DFT results

Within Boltzmann equation in r2SCAN, with Mg's mass set to 65, Bi₂Mg₂Ba (#164) (temperature: 300, mass of: Mg, mass: 65.0) is found to have a 4-phonon to total scattering rate ratio τ_4ph⁻¹/τ_tot⁻¹ for heat-carrying modes with one element's mass rescaled (phonon BTE, r2SCAN, 300 K) of 7.2 %, a mean free path Λ_50 at which the normalized cumulative κ_lat reaches 0.5 (r²SCAN BTE, one element's mass modified, T = 300 K) of 27.6 nm, a κ_ph,a (300 K, r2SCAN BTE, modified mass for one atomic species) of 3.55 W/(m K), a b-direction κ_ph at room temperature from the Peierls–Boltzmann equation at the r²SCAN level, with one element assigned a different atomic mass of 3.55 W/(m K) and a lattice thermal conductivity along the c axis at room temperature (BTE, r2SCAN, one element's mass modified) of 3.22 W/(m K).